Fe3Co4Ir [#123] by r²SCAN -> magnetic moment per formula unit 17.46 μB
PbFe2O4 [#9] by DFT-LDA -> magnetic moment per formula unit 0.00 μB
CrZr2AsSe4 [#12] by r2SCAN+rVV10 (remark: the magnetic order is undecided) -> magnetic moment 0.00 μB/formula unit
Ca3Fe2Re2O12 [P1] by r2SCAN+U -> net magnetic moment 0.00 μB/formula unit